ordered Cd0.5Zn0.5Se in I-42d by r2SCAN + spin-orbit coupling → undoped Seebeck coefficient (900 K) -521 μV/K
F2In in C2/c by r2SCAN + spin-orbit coupling → undoped Seebeck coefficient (best conducting, 900 K) 20 μV/K, undoped Seebeck coefficient (second, 900 K) -313 μV/K, undoped Seebeck coefficient (third, 900 K) -861 μV/K
IrLuSi in Pnma by r2SCAN + spin-orbit coupling (remark: The undoped crystal's own electrons and holes change the coefficient by 10 μV/K or more up to 10²¹ per cm³ at 300 K, up to 10²¹ at 600 K and up to 10²¹ at 900 K, and the second set's often at heavier doping and lower temperature too. Those values, of which some even have their sign reversed, hang on the overlap, and on giving electrons and holes the same relaxation time. HSE06 gives these bands no gap) → undoped Seebeck coefficient (c, 300 K) 14 μV/K, undoped Seebeck coefficient (c, 600 K) 20 μV/K, undoped Seebeck coefficient (c, 900 K) 21 μV/K